DFT results

r2SCAN run on W2RuIr9 [No. 123] finished: nearest-neighbour bond length d(W–Ir) = 2.68 Å, shortest Ir–Ir distance = 2.72 Å, nearest-neighbour bond length d(Ru–Ir) = 2.73 Å
r2SCAN run on BaMo3Se3 [No. 176] finished: shortest Mo–Mo distance = 2.63 Å, nearest-neighbour bond length d(Mo–Se) = 2.68 Å, nearest-neighbour bond length d(Ba–Se) = 3.38 Å
r2SCAN+U run on MnIn2F6 [No. 2] finished: nearest-neighbour bond length d(Mn–F) = 2.02 Å, nearest-neighbour bond length d(In–F) = 2.11 Å
r2SCAN run on CaAl2As2O7 [R32] finished: nearest-neighbour bond length d(Al–O) = 1.70 Å, nearest-neighbour bond length d(As–O) = 1.79 Å, nearest-neighbour bond length d(Ca–O) = 2.44 Å
r2SCAN+U run on RaLa2Mn2O7 [No. 139] finished: nearest-neighbour bond length d(Mn–O) = 1.99 Å, nearest-neighbour bond length d(La–O) = 2.34 Å, nearest-neighbour bond length d(Ra–O) = 2.81 Å
r2SCAN run on Sr3ZnGe2 [No. 62] finished: nearest-neighbour bond length d(Zn–Ge) = 2.61 Å, nearest-neighbour bond length d(Sr–Ge) = 3.15 Å
r2SCAN run on Ni2Al2Si [P-3m1] finished: nearest-neighbour bond length d(Ni–Si) = 2.36 Å, nearest-neighbour bond length d(Ni–Al) = 2.44 Å
r2SCAN run on YPtGe [No. 187] finished: nearest-neighbour bond length d(Pt–Ge) = 2.52 Å, nearest-neighbour bond length d(Y–Pt) = 3.10 Å
r2SCAN run on LaNi3Pd2 [P6/mmm] finished: shortest Ni–Ni distance = 2.56 Å, nearest-neighbour bond length d(Ni–Pd) = 2.58 Å, nearest-neighbour bond length d(La–Pd) = 2.96 Å
r2SCAN run on LaY2Ag [No. 99] finished: nearest-neighbour bond length d(Y–Ag) = 3.10 Å, nearest-neighbour bond length d(La–Ag) = 3.37 Å, shortest Y–Y distance = 3.56 Å
r2SCAN+rVV10 run on C10H11CrNO2 [P21/m] finished: nearest-neighbour bond length d(H–C) = 1.08 Å, nearest-neighbour bond length d(C–O) = 1.17 Å, nearest-neighbour bond length d(N–C) = 1.29 Å, nearest-neighbour bond length d(Cr–C) = 1.73 Å
r2SCAN+rVV10 run on SrAu2Sb2 [No. 129] finished: nearest-neighbour bond length d(Au–Sb) = 2.64 Å, nearest-neighbour bond length d(Sr–Au) = 3.55 Å
r2SCAN+rVV10 run on C4H10CaN2O10 [No. 15] finished: nearest-neighbour bond length d(O–H) = 0.98 Å, nearest-neighbour bond length d(C–H) = 1.09 Å, nearest-neighbour bond length d(O–N) = 1.22 Å, nearest-neighbour bond length d(Ca–O) = 2.34 Å
r2SCAN run on Sc4SiC2S [P-6m2] finished: nearest-neighbour bond length d(Sc–C) = 2.30 Å, nearest-neighbour bond length d(Sc–S) = 2.64 Å, nearest-neighbour bond length d(Sc–Si) = 2.96 Å
r2SCAN run on CaAu5Zn2 [Immm] finished: nearest-neighbour bond length d(Au–Zn) = 2.49 Å, nearest-neighbour bond length d(Ca–Au) = 3.26 Å
r2SCAN+U+rVV10 run on AgMoCl6 [No. 148] finished: nearest-neighbour bond length d(Mo–Cl) = 2.36 Å, nearest-neighbour bond length d(Ag–Cl) = 2.64 Å